DFT results

Calculations on NiMnScSi2 (I-4m2, No. 119) with r2SCAN meta-GGA yield a unit cell volume of 145.7 Å³ and a number of formula units Z of 2.
Calculations on Al4Pd5Ta (P4/mmm, No. 123) with r2SCAN meta-GGA yield a unit cell volume (10 atoms) of 145.6 Å³ and a volume per atom of 14.56 Å³.
With MACE-MPA-0 (machine-learned potential), we obtain for Y4SiGeS2 (I-4m2, No. 119) a unit cell volume (16 atoms) of 374.8 Å³.
With DFT (PBE), we obtain for zinc-blende ZnS a unit cell volume (Z = 4) of 161.3 Å³ and a volume per atom of 20.16 Å³.
With SCAN, we obtain for beta-MoMgO4 (C2/m, No. 12) a unit cell volume (Z = 8) of 635.0 Å³.
Calculations on SiSe2 (Fdd2, No. 43) with DFT (PBE) yield a unit cell volume (Z = 24) of 2278 Å³ and a volume per atom of 31.63 Å³.
With PBE+D3(BJ), we obtain for AgScBr4 (P2/m, No. 10) a unit cell volume of 169.1 Å³, a number of formula units Z of 1 and a volume per atom of 28.19 Å³.
Calculations on NbMo2TiTe3Se5 (Pm, No. 6) with r²SCAN+rVV10 yield a unit cell volume (12 atoms) of 280.6 Å³.
With MACE-MPA-0 (machine-learned potential), we obtain for Cd4STe3 (R3m, No. 160) a unit cell volume (hexagonal axes) of 818.1 Å³ and a number of formula units Z of 3.
Calculations on Pt3ZrS4Se4 (P3m1, No. 156) with HSE06+D3(BJ) yield a unit cell volume (12 atoms) of 237.9 Å³.
Calculations on SnIn2Ag2 (Cm, No. 8) with DFT (PBE) yield a unit cell volume of 230.5 Å³ and a number of atoms in the cell of 10.
With r²SCAN+U, we obtain for InFeCuO4 (Cm, No. 8) a unit cell volume of 491.8 Å³ and a number of formula units Z of 6.
With r2SCAN meta-GGA, we obtain for Hf3YN4 (Cmmm, No. 65) a unit cell volume (Z = 2) of 195.2 Å³ and a volume per atom of 12.20 Å³.
With DFT (PBEsol), we obtain for SrBrI (P4/nmm) a unit cell volume (Z = 2) of 199.8 Å³ and a volume per atom of 33.30 Å³.
With DFT (PBEsol), we obtain for CrWNbN3 (P3m1, No. 156) (remark: not the ground state; doubtful) a unit cell volume (Z = 1) of 57.71 Å³ and a volume per atom of 9.618 Å³.
With DFT (PBE), we obtain for CrAgTl2F6 (Fm-3m, No. 225) a unit cell volume (40 atoms) of 675.6 Å³ and a volume per atom of 16.89 Å³.